Calculated properties

Calculations on TiGeO<sub>4</sub> in F-43m, no. 216 with PBEsol+U yield a unit-cell volume of 547.0 Å³ and a number of formula units Z of 4. With r2SCAN+rVV10, we obtain for beta-bismuth(I) iodide in C2/m, no. 12 a unit-cell volume of 648.0 Å³, a number of atoms in the cell of 16 and a volume per atom of 40.50 Å³. Calculations on LuCuTe<sub>2</sub> in R3m, no. 160 with r2SCAN+rVV10 yield a unit-cell volume (hexagonal axes) of 330.5 Å³ and a number of formula units Z of 3. Calculations on wurtzite AlAs in P63mc with DFT (PBEsol) yield a unit-cell volume (Z = 2) of 91.69 Å³. Calculations on SrBeAsH in P3m1, no. 156 with DFT (PBEsol) yield a unit-cell volume (Z = 1) of 63.01 Å³. Calculations on HfNiSi in F-43m, no. 216 with DFT (PBE) yield a unit-cell volume of 195.4 Å³ and a number of atoms in the cell of 12. Calculations on SrZrP<sub>2</sub>O<sub>8</sub> in C2/m, no. 12 with DFT-LDA yield a unit-cell volume of 321.2 Å³, a number of atoms in the cell of 24 and a volume per atom of 13.38 Å³. Calculations on TaCrN<sub>2</sub> in P3m1, no. 156 with PET-OMat-S (machine-learned potential) yield a unit-cell volume (4 atoms) of 47.88 Å³.